Calculations on InMoN2 in P-31m with DFT (r2SCAN) yield a total magnetic moment per formula unit of 0.00 μB.
With rMS-RPBEl, we obtain for Ta4TiNbFe2 in P4/mmm (remark: another spin order may be lower) a net moment of 0.91 μB/formula unit.